Calculated properties

Compound & Space group & System & Functional & p-type Seebeck coefficient S (10¹⁹ cm⁻³, 900 K, CRTA) [uV/K] & Conductivity mass of holes (p = 10¹⁹ cm⁻³, T = 900 K) [m0] & Complexity factor at 900 K under 10¹⁹ cm⁻³ hole doping & p-type power factor maximised over carrier concentration at 900 K for a 10 fs scattering time [μW/(cm K²)] & (S²σ)_max for hole doping along the highest-PF axis (CRTA, τ = 10 fs, T = 900 K) [μW/(cm K²)] & p-type power factor anisotropy at 900 K (best-axis peak over worst-axis value at the same doping) \\
\hline
Mg5SeS4 & R-3m & temperature: 900, bands: hse06, doping: 19 & Boltzmann transport at a constant relaxation time (r2SCAN's bands fitted to HSE06's, with spin-orbit coupling) & 382 & 1.01 & 0.5 & 14.9 & 22.1 & 18.6 \\